{"compound": "chalcopyrite AgGaSe2", "space_group": "I-42d", "method": "r2SCAN meta-GGA", "Fröhlich α (electrons)": 0.257, "polaronic binding energy of a conduction electron [meV]": 6.6, "electron-polaron mass m_pol [m0]": 0.10, "α_h": 0.538, "hole polaron stabilization energy [meV]": 14, "⟨ħω_LO⟩ [meV]": 26}
{"compound": "BiN2F5", "space_group": "Immm, orthorhombic", "method": "r2SCAN+rVV10 and r2SCAN", "Fröhlich α (electrons)": 5.86, "⟨ħω_LO⟩ [meV]": 32}
{"compound": "intermetallic TiFeIrAl", "space_group": "F-43m, cubic", "method": "r2SCAN meta-GGA", "Fröhlich α (electrons)": 0.198, "polaronic binding energy of a conduction electron [meV]": 8.7, "α_h": 0.149, "hole polaron stabilization energy [meV]": 6.5, "hole polaron effective mass [m0]": 0.44, "⟨ħω_LO⟩ [meV]": 44}
{"compound": "BiPtSbO6", "space_group": "P-31c", "method": "r2SCAN meta-GGA", "Fröhlich α (electrons)": 2.25, "polaronic binding energy of a conduction electron [meV]": 101, "electron-polaron mass m_pol [m0]": 1.5, "α_h": 2.91, "hole polaron stabilization energy [meV]": 133, "hole polaron effective mass [m0]": 3.3}
{"compound": "MgO (magnesium oxide)", "method": "r2SCAN meta-GGA", "Fröhlich α (electrons)": 1.74, "polaronic binding energy of a conduction electron [meV]": 159, "electron-polaron mass m_pol [m0]": 0.51, "α_h": 3.89, "hole polaron stabilization energy [meV]": 367, "hole polaron effective mass [m0]": 5.9}
{"compound": "K2SrP2O7", "space_group": "P21/c", "method": "r2SCAN meta-GGA", "Fröhlich α (electrons)": 3.84, "polaronic binding energy of a conduction electron [meV]": 173, "electron-polaron mass m_pol [m0]": 1.2, "⟨ħω_LO⟩ [meV]": 43}
{"compound": "CuAu-ordered GaAlN2", "space_group": "P-4m2", "method": "r2SCAN meta-GGA", "Fröhlich α (electrons)": 0.580, "polaronic binding energy of a conduction electron [meV]": 58, "electron-polaron mass m_pol [m0]": 0.30, "α_h": 1.21, "hole polaron stabilization energy [meV]": 122}
{"compound": "BaYCuTe3 (barium yttrium copper telluride)", "space_group": "Cmcm, orthorhombic", "method": "r2SCAN+rVV10 and r2SCAN", "Fröhlich α (electrons)": 1.22, "polaronic binding energy of a conduction electron [meV]": 22, "electron-polaron mass m_pol [m0]": 0.64, "α_h": 1.07, "hole polaron stabilization energy [meV]": 20, "hole polaron effective mass [m0]": 0.45}
{"compound": "AlGaSeS", "space_group": "P3m1, trigonal", "method": "r2SCAN+rVV10 and r2SCAN", "Fröhlich α (electrons)": 0.587, "polaronic binding energy of a conduction electron [meV]": 25, "electron-polaron mass m_pol [m0]": 0.59, "α_h": 0.806, "hole polaron stabilization energy [meV]": 34, "hole polaron effective mass [m0]": 0.71}
{"compound": "SrBiO(AsO4)", "space_group": "P-1", "method": "r2SCAN meta-GGA", "Fröhlich α (electrons)": 2.88, "polaronic binding energy of a conduction electron [meV]": 149, "electron-polaron mass m_pol [m0]": 1.4, "α_h": 4.19, "hole polaron stabilization energy [meV]": 223, "hole polaron effective mass [m0]": 4.9}
{"compound": "K2Al2Sb2O7", "space_group": "P-3m1", "method": "r2SCAN meta-GGA", "Fröhlich α (electrons)": 2.99, "polaronic binding energy of a conduction electron [meV]": 136, "electron-polaron mass m_pol [m0]": 1.3, "α_h": 7.58, "⟨ħω_LO⟩ [meV]": 44}
{"compound": "CaSc2Te4 (calcium scandium telluride)", "space_group": "P2/m, monoclinic", "method": "r2SCAN+rVV10 and r2SCAN", "Fröhlich α (electrons)": 0.889, "polaronic binding energy of a conduction electron [meV]": 25, "electron-polaron mass m_pol [m0]": 0.53, "α_h": 0.702, "hole polaron stabilization energy [meV]": 20, "hole polaron effective mass [m0]": 0.32}
{"compound": "La3Ga5SiO14", "space_group": "P3", "method": "r2SCAN meta-GGA", "Fröhlich α (electrons)": 2.71, "polaronic binding energy of a conduction electron [meV]": 136, "electron-polaron mass m_pol [m0]": 0.76, "⟨ħω_LO⟩ [meV]": 48}
{"compound": "CuPt-ordered GaAs0.5P0.5", "method": "r2SCAN meta-GGA", "Fröhlich α (electrons)": 0.106, "polaronic binding energy of a conduction electron [meV]": 4.5, "electron-polaron mass m_pol [m0]": 0.14, "α_h": 0.169, "hole polaron stabilization energy [meV]": 7.2, "hole polaron effective mass [m0]": 0.33}
{"compound": "Cs3N4H12F3", "space_group": "I-43d, cubic", "method": "r2SCAN meta-GGA", "Fröhlich α (electrons)": 4.27, "polaronic binding energy of a conduction electron [meV]": 130, "electron-polaron mass m_pol [m0]": 1.2, "α_h": 13.0, "⟨ħω_LO⟩ [meV]": 29}
{"compound": "ordered Ga0.5Al0.5P", "space_group": "R3m, rhombohedral", "method": "r2SCAN meta-GGA", "Fröhlich α (electrons)": 0.243, "polaronic binding energy of a conduction electron [meV]": 13, "electron-polaron mass m_pol [m0]": 0.35, "α_h": 0.302, "hole polaron stabilization energy [meV]": 16, "hole polaron effective mass [m0]": 0.56}
{"compound": "Ag2AlBO4", "space_group": "I-4", "method": "r2SCAN meta-GGA", "Fröhlich α (electrons)": 1.49, "polaronic binding energy of a conduction electron [meV]": 86, "electron-polaron mass m_pol [m0]": 0.53, "⟨ħω_LO⟩ [meV]": 57}
{"compound": "YPSe2S2", "space_group": "P-1, triclinic", "method": "r2SCAN+rVV10 and r2SCAN", "Fröhlich α (electrons)": 1.19, "polaronic binding energy of a conduction electron [meV]": 37, "electron-polaron mass m_pol [m0]": 1.0, "α_h": 1.52, "hole polaron stabilization energy [meV]": 48, "hole polaron effective mass [m0]": 1.9}
{"compound": "AlGaMgTe2Se2", "space_group": "C2, monoclinic", "method": "r2SCAN+rVV10 and r2SCAN", "Fröhlich α (electrons)": 0.549, "polaronic binding energy of a conduction electron [meV]": 18, "electron-polaron mass m_pol [m0]": 0.34, "α_h": 0.834, "hole polaron stabilization energy [meV]": 27}
{"compound": "K2SnSe3", "space_group": "P-1", "method": "r2SCAN+rVV10 and r2SCAN", "Fröhlich α (electrons)": 1.66, "polaronic binding energy of a conduction electron [meV]": 34, "electron-polaron mass m_pol [m0]": 0.54, "α_h": 3.88, "hole polaron stabilization energy [meV]": 83, "⟨ħω_LO⟩ [meV]": 20}
{"compound": "Zn2BeO3 (zinc beryllium oxide)", "space_group": "Imm2, orthorhombic", "method": "r2SCAN meta-GGA", "Fröhlich α (electrons)": 1.13, "polaronic binding energy of a conduction electron [meV]": 92, "electron-polaron mass m_pol [m0]": 0.39, "α_h": 2.47, "hole polaron stabilization energy [meV]": 207, "hole polaron effective mass [m0]": 3.0}
{"compound": "KMgSb (potassium magnesium antimonide)", "space_group": "P4/nmm, tetragonal", "method": "r2SCAN+rVV10 and r2SCAN", "Fröhlich α (electrons)": 0.892, "polaronic binding energy of a conduction electron [meV]": 20, "electron-polaron mass m_pol [m0]": 0.35, "α_h": 1.76, "hole polaron stabilization energy [meV]": 39}
{"compound": "Y2P4O13", "space_group": "C222_1, orthorhombic", "method": "r2SCAN meta-GGA", "Fröhlich α (electrons)": 2.59, "polaronic binding energy of a conduction electron [meV]": 181, "electron-polaron mass m_pol [m0]": 0.95, "α_h": 8.04, "⟨ħω_LO⟩ [meV]": 68}
{"compound": "Si5O25P6", "space_group": "R-3, rhombohedral", "method": "r2SCAN meta-GGA", "Fröhlich α (electrons)": 1.91, "polaronic binding energy of a conduction electron [meV]": 207, "electron-polaron mass m_pol [m0]": 0.79, "α_h": 6.01, "⟨ħω_LO⟩ [meV]": 106}